Calculated properties

## Pb2TiSrO6 in P4mm, tetragonal
MACE-MPA-0 (machine-learned potential) results
remark: doubtful: it relaxed to a cell whose proportions differ from the given one's by over 8%
unit cell volume (10 atoms): 152.5 Å³

## Ti3Ca2BaO9 in Cmmm, orthorhombic
SevenNet-0 (machine-learned potential) results
conventional cell volume (Z = 2): 366.4 Å³

## Sn3In2Pd3 in R-3m, rhombohedral
DFT-LDA results
unit cell volume (hexagonal axes, Z = 3): 465.1 Å³

## ScSbSe3 in P21/m, monoclinic
rVV10 results
volume of the unit cell (Z = 2): 271.4 Å³

## Mg4SSe2Te in P-4m2
r²SCAN+D4 results
volume of the unit cell: 213.8 Å³
number of formula units Z: 1

## CoNbGe in Pnma, orthorhombic
GGA-PBEsol results
unit-cell volume (Z = 4): 165.2 Å³

## GeScSbTe4 in I-4m2, tetragonal
DFT-LDA results
conventional cell volume: 410.5 Å³
number of atoms in the cell: 14
volume per atom: 29.32 Å³

## AgAlO2 in I-42d
r²SCAN results
conventional cell volume: 202.5 Å³
number of atoms in the cell: 16

## FrLiZnTeSe in C2221
PET-MAD-S 1.6+D3(BJ) (machine-learned potential) results
unit cell volume: 585.2 Å³
number of atoms in the cell: 20
volume per atom: 29.26 Å³

## Pt2SSe3 in P21/m, monoclinic
rVV10 results
cell volume: 254.9 Å³
number of formula units Z: 2

## LiAg in R-3m
GGA-PBEsol results
cell volume (hexagonal axes, Z = 3): 89.93 Å³
volume per atom: 14.99 Å³

## Ni2Mn2SiSb in I-42d, tetragonal
r²SCAN results
unit cell volume: 367.2 Å³
number of atoms in the cell: 24
volume per atom: 15.30 Å³

## InBiF6 in P3, trigonal
HSE results
remark: doubtful: it relaxed to a cell whose proportions differ from the given one's by over 8%
unit cell volume (24 atoms): 460.3 Å³

## Ga5CoFe4 in P4/mmm, tetragonal
SevenNet-l3i5 (machine-learned potential) results
cell volume V (Z = 1): 122.7 Å³
volume per atom: 12.27 Å³

## ZnInAlSnN4 in Pc
r²SCAN results
conventional cell volume: 209.4 Å³
number of atoms in the cell: 16

## URh2Si2 in Fmmm
HSE results
cell volume V (20 atoms): 323.7 Å³

## K4InBrCl4 in Cm
r²SCAN results
volume of the conventional unit cell: 646.9 Å³
number of atoms in the cell: 20

## V2HfO6 in Pbcn, orthorhombic
HSE results
unit cell volume: 365.8 Å³
number of formula units Z: 4
volume per atom: 10.16 Å³

## Al4NiMo in F222, orthorhombic
r²SCAN results
unit cell volume: 339.1 Å³
number of atoms in the cell: 24
volume per atom: 14.13 Å³

## K3Na2Se4I in P63/mmc
r²SCAN+rVV10 results
volume of the conventional unit cell (20 atoms): 647.4 Å³
volume per atom: 32.37 Å³

## YBiO3 in P3m1, trigonal
GGA-PBE results
volume of the conventional unit cell: 74.32 Å³
number of formula units Z: 1

## ordered AgMg1.5Zn0.5 in P63/mmc, hexagonal
GGA-PBEsol results
unit cell volume: 223.4 Å³
number of atoms in the cell: 12

## Re2MnB in Cmcm
GGA-PBEsol results
unit cell volume: 181.0 Å³
number of atoms in the cell: 16

## Cu3KCs2P2 in R-3m, rhombohedral
r²SCAN+rVV10 results
conventional cell volume (hexagonal axes): 649.0 Å³
number of formula units Z: 3